{"compound": "ε-InSe", "space_group": "P-6m2", "method": "PET-OMAD-S+D3(BJ) (machine-learned potential)", "unit-cell volume [Å³]": 218.6, "number of atoms in the cell": 8, "volume per atom [Å³]": 27.32}
{"compound": "Sr5Ir2Ga5", "space_group": "#12", "method": "r2SCAN", "cell volume V (24 atoms) [Å³]": 663.4}
{"compound": "RbKAgNbO4", "space_group": "#82", "method": "PBEsol", "unit cell volume (16 atoms) [Å³]": 315.6}
{"compound": "Na2TlNbO4", "space_group": "#121", "method": "MACE-MPA-0+D3(BJ) (machine-learned potential)", "cell volume [Å³]": 268.9, "number of formula units Z": 2, "volume per atom [Å³]": 16.80}
{"compound": "Ca3Sc", "space_group": "P4/mmm", "method": "r2SCAN", "cell volume (Z = 1) [Å³]": 149.7}
{"compound": "Y6ScAlN8", "space_group": "C2/m", "method": "PBEsol", "unit cell volume [Å³]": 422.3, "number of formula units Z": 2}
{"compound": "Ca3Al2O6", "space_group": "#1", "method": "r2SCAN", "cell volume [Å³]": 164.8, "number of formula units Z": 1}
{"compound": "ordered Sr0.875Ca0.125CrO4", "space_group": "#1", "method": "r2SCAN", "unit cell volume (48 atoms) [Å³]": 678.7, "volume per atom [Å³]": 14.14}
{"compound": "GaCrO3", "space_group": "P21/m", "method": "r²SCAN+U", "unit cell volume [Å³]": 222.6, "number of formula units Z": 4, "volume per atom [Å³]": 11.13}
{"compound": "Cu6ZnGe", "space_group": "P-6m2", "method": "HSE06", "unit cell volume (8 atoms) [Å³]": 100.6}
{"compound": "Cs6ZnCl8", "space_group": "R-3", "method": "r²SCAN+rVV10", "volume of the unit cell (hexagonal axes, 45 atoms) [Å³]": 1566}
{"compound": "BiNbO4", "space_group": "#65", "method": "PBEsol", "volume of the unit cell (12 atoms) [Å³]": 167.5}
{"compound": "Li2BaSiSTeSe2", "space_group": "#8", "method": "PBEsol", "unit cell volume [Å³]": 404.7, "number of atoms in the cell": 16}
{"compound": "SnSbAs2", "space_group": "#160", "method": "LDA", "volume of the conventional unit cell (hexagonal axes, 12 atoms) [Å³]": 288.2}
{"compound": "face-centered cubic Ta", "method": "PBEsol", "unit cell volume [Å³]": 72.87, "number of atoms in the cell": 4}
{"compound": "Cd2Zn4S3Se3", "space_group": "#156", "method": "PBEsol", "conventional cell volume (Z = 1) [Å³]": 269.8}
{"compound": "CePd2As2", "space_group": "I4/mmm", "method": "r2SCAN", "unit cell volume (Z = 2) [Å³]": 192.5}
{"compound": "FeCrCl2F4", "space_group": "#102", "method": "r²SCAN+U", "volume of the unit cell [Å³]": 234.1, "number of atoms in the cell": 16}
{"compound": "DyRh3PdPb", "space_group": "#160", "method": "r2SCAN", "cell volume (hexagonal axes, Z = 3) [Å³]": 316.1}
{"compound": "MoS3", "space_group": "#60", "method": "r2SCAN", "remark": "doubtful", "cell volume V (32 atoms) [Å³]": 798.0}
{"compound": "In8WSSe6", "space_group": "P3m1", "method": "rVV10", "cell volume (16 atoms) [Å³]": 470.1}
{"compound": "Hf3Pd", "space_group": "#123", "method": "LAK", "unit-cell volume (Z = 1) [Å³]": 83.69}
{"compound": "As2Te3", "space_group": "#12", "method": "r²SCAN+rVV10", "conventional cell volume [Å³]": 583.8, "number of atoms in the cell": 20, "volume per atom [Å³]": 29.19}
{"compound": "BeSn2F6", "space_group": "#5", "method": "r²SCAN+rVV10", "unit cell volume (Z = 2) [Å³]": 272.2}
{"compound": "Y3Cu2PdIn3", "space_group": "#189", "method": "optB88-vdW", "unit cell volume (9 atoms) [Å³]": 193.6}
{"compound": "TlF", "space_group": "#129", "method": "r²SCAN+rVV10+SOC", "cell volume V (4 atoms) [Å³]": 80.74}
{"compound": "In2Al2AsSb3", "space_group": "#44", "method": "r2SCAN", "conventional cell volume [Å³]": 400.5, "number of formula units Z": 2}
{"compound": "rock-salt SnTe", "space_group": "#225", "method": "r2SCAN", "volume of the conventional unit cell [Å³]": 257.1, "number of formula units Z": 4, "volume per atom [Å³]": 32.14}
{"compound": "Rb2AlTe3O12", "space_group": "R-3m", "method": "r2SCAN", "conventional cell volume (hexagonal axes, Z = 3) [Å³]": 754.4}
{"compound": "ZrPd2Cd", "space_group": "Fm-3m", "method": "TM", "unit cell volume (Z = 4) [Å³]": 277.9}
{"compound": "BiMgI2", "space_group": "#166", "method": "rev-vdW-DF2", "unit cell volume (hexagonal axes, 24 atoms) [Å³]": 867.6}
{"compound": "rutile CoF2", "method": "r2SCAN", "unit cell volume (Z = 2) [Å³]": 69.19}